Calculated properties

compound, symmetry, theory, remark, result
VAlSr2O6, Fm-3m, PET-MAD-S 1.6 (machine-learned potential), -, cell volume 437.1 Å³; number of atoms in the cell 40
Nb2Ta2U, R-3m, DFT-r2SCAN, -, "unit cell volume (hexagonal axes, Z = 3) 279.9 Å³"
CoSO4, Cmcm, PET-OMat-S (machine-learned potential), -, cell volume V 276.9 Å³; number of atoms in the cell 24
IrZrSb, F-43m, DFT (LDA), -, unit-cell volume (12 atoms) 242.7 Å³
zvyagintsevite (PbPd3), -, r2SCAN+rVV10, -, unit cell volume (4 atoms) 66.40 Å³
Al2VTi, P4/mmm, DFT (LDA), -, unit cell volume (4 atoms) 57.28 Å³
CoEuGe3, I4mm, DFT-PBEsol, -, cell volume (Z = 2) 175.8 Å³
GaInZnSe4, I-4, DFT-r2SCAN, -, volume of the conventional unit cell (Z = 2) 360.2 Å³
AuFeI4, I-4, r2SCAN+U+rVV10, -, unit cell volume (Z = 2) 438.4 Å³
TaNbWC3, Imm2, DFT-PBE, -, conventional cell volume 131.8 Å³; number of atoms in the cell 12; volume per atom 10.98 Å³
In4BiCu, P4/mmm, DFT-r2SCAN, -, unit-cell volume (6 atoms) 158.0 Å³
NaLiSb2F12, R-3m, PET-MAD-S 1.6+D3(BJ) (machine-learned potential), -, volume of the unit cell (hexagonal axes) 773.6 Å³; number of atoms in the cell 48
Co3Zn2Si, P-3m1, optPBE-vdW, -, unit-cell volume 68.91 Å³; number of atoms in the cell 6
Ag7Co, Fm-3m, PET-OMat-S (machine-learned potential), not the ground state, cell volume 545.9 Å³; number of formula units Z 4
CoSi2, Cmce, AM05, -, unit cell volume 290.5 Å³; number of atoms in the cell 24
AgC6F5, Cmcm, HSE06+D3, -, conventional cell volume 644.7 Å³; number of atoms in the cell 48
Mo7W, Fm-3m, rVV10, -, volume of the unit cell 526.0 Å³; number of formula units Z 4
Zn2Ni4La, I4/mmm, DFT-r2SCAN, -, unit-cell volume (Z = 2) 198.0 Å³; volume per atom 14.15 Å³
Ti5Rh6Cu, Immm, DFT-r2SCAN, -, volume of the unit cell (Z = 2) 345.4 Å³
Al2GaInSb4, Cm, PET-OMat-S (machine-learned potential), -, unit cell volume 506.2 Å³; number of formula units Z 2
NiMnO(PO4), C2/c, DFT-HSE06, -, unit cell volume 342.7 Å³; number of atoms in the cell 32
Ni2CuCa2, Immm, r2SCAN+rVV10, -, cell volume V (Z = 2) 179.7 Å³
NdB6, Pm-3m, PET-OMat-S (machine-learned potential), not the ground state, cell volume V (7 atoms) 70.64 Å³
hexagonal La2O3, -, PW91, -, cell volume 83.18 Å³; number of atoms in the cell 5